DFT results

Calculations on LaO2 in Amm2 with DFT (PBEsol) yield a unit cell volume (Z = 4) of 180.8 Å³ and a volume per atom of 15.07 Å³. Calculations on CsNaTe in P4/nmm with PET-MAD-S 1.6 (machine-learned potential) yield a unit cell volume (Z = 2) of 240.7 Å³. With DFT-LDA, we obtain for AlGeSe in R-3m a unit cell volume (hexagonal axes, Z = 6) of 425.0 Å³. With DFT (PBEsol), we obtain for Pb6SSe3Te2 in C2/m a unit cell volume (Z = 2) of 710.4 Å³. Calculations on KPdAlF6 in P312 with r2SCAN meta-GGA yield a unit cell volume (9 atoms) of 139.0 Å³ and a volume per atom of 15.45 Å³. Calculations on Sc4C3 in R-3m with r2SCAN+rVV10 yield a unit cell volume (hexagonal axes) of 302.2 Å³, a number of formula units Z of 3 and a volume per atom of 14.39 Å³. Calculations on PtCo2Si3 in P4/mmm with DFT (PBEsol) yield a unit cell volume (Z = 1) of 69.88 Å³. With MACE-MPA-0 (machine-learned potential), we obtain for TiTa2NbO8 in Imm2 a unit cell volume of 283.2 Å³ and a number of formula units Z of 2. With MACE-MPA-0 (machine-learned potential), we obtain for Zn4SeSTe2 in P2/m a unit cell volume of 166.3 Å³ and a number of formula units Z of 1. Calculations on Na4GaVO4 in R-3m with r2SCAN meta-GGA yield a unit cell volume (hexagonal axes) of 409.2 Å³, a number of formula units Z of 3 and a volume per atom of 13.64 Å³. With DFT (PBEsol), we obtain for Sr12Ag2MgIn in Cmmm a unit cell volume (Z = 2) of 1322 Å³. With r2SCAN meta-GGA, we obtain for Ca3CuOsO6 in R-3c a unit cell volume (hexagonal axes) of 809.8 Å³, a number of formula units Z of 6 and a volume per atom of 12.27 Å³. With r2SCAN meta-GGA, we obtain for Hf2Zr2Zn3 in I4/mmm a unit cell volume (Z = 2) of 263.8 Å³. Calculations on Y7Rh2Te2 in Imm2 with r2SCAN meta-GGA yield a unit cell volume (Z = 2) of 595.3 Å³ and a volume per atom of 27.06 Å³. Calculations on Cr in Im-3m with optB88-vdW yield a unit cell volume (2 atoms) of 23.30 Å³. With r2SCAN meta-GGA, we obtain for La3PtO7 in Cmcm a unit cell volume (44 atoms) of 639.8 Å³. Calculations on KUSiO5 in C2/c with r2SCAN+U yield a unit cell volume (32 atoms) of 484.5 Å³. With DFT (PBEsol), we obtain for TiCo2 in Cmmm a unit cell volume (12 atoms) of 138.6 Å³. Calculations on PtCu in P4/mmm with WC yield a unit cell volume (Z = 1) of 26.60 Å³ and a volume per atom of 13.30 Å³. Calculations on Fe4Sb4Se3S in P1 with r2SCAN meta-GGA yield a unit cell volume (12 atoms) of 211.0 Å³ and a volume per atom of 17.59 Å³. Calculations on MgIn2HfO6 in R-3 with PET-MAD-S 1.6 (machine-learned potential) yield a unit cell volume (hexagonal axes, Z = 3) of 372.5 Å³ and a volume per atom of 12.42 Å³. Calculations on InGa2As3 in I-4m2 with DFT (PBEsol) yield a unit cell volume of 293.6 Å³, a number of atoms in the cell of 12 and a volume per atom of 24.47 Å³. With r2SCAN+rVV10, we obtain for HgBeO2 in P1 a unit cell volume (80 atoms) of 925.6 Å³. Calculations on Mg2ZnCdSeTe3 in Pm with HSE06 hybrid DFT yield a unit cell volume of 248.6 Å³ and a number of formula units Z of 1. Calculations on In2SiS3 in P-1 with r2SCAN+rVV10 yield a unit cell volume (Z = 2) of 301.0 Å³. Calculations on HgZnTe2 in P-4m2 with PET-OMat-S (machine-learned potential) yield a unit cell volume of 132.2 Å³, a number of formula units Z of 1 and a volume per atom of 33.06 Å³. With DFT-LDA, we obtain for Mg3Y4Al in P4/mmm a unit cell volume (Z = 1) of 199.0 Å³. With DFT (PBEsol), we obtain for WNbAl6 in P4/mmm a unit cell volume (8 atoms) of 121.8 Å³ and a volume per atom of 15.22 Å³. With r2SCAN+rVV10, we obtain for PtSnBr6 in R3 a unit cell volume (hexagonal axes, Z = 3) of 732.7 Å³. With HSE06 hybrid DFT, we obtain for Pb2CdSnSe4 in R3m a unit cell volume (hexagonal axes, 24 atoms) of 652.4 Å³. With r2SCAN meta-GGA, we obtain for Pb4SSe2Te in R3m a unit cell volume (hexagonal axes) of 934.4 Å³ and a number of atoms in the cell of 24. With r2SCAN meta-GGA, we obtain for chalcopyrite CdSiAs2 in I-42d a unit cell volume (16 atoms) of 383.2 Å³ and a volume per atom of 23.95 Å³.